DFT results

Crystal & Symmetry & Theory & Result \\
\hline
FrK2Ag3Bi2 & R-3m & PET-MAD-S 1.6 (machine-learned potential) & unit-cell volume (hexagonal axes, 24 atoms) 843.0 Å³ \\
fluorite-type PtSn2 & Fm-3m & r2SCAN+SOC & unit-cell volume (Z = 4) 271.4 Å³; volume per atom 22.62 Å³ \\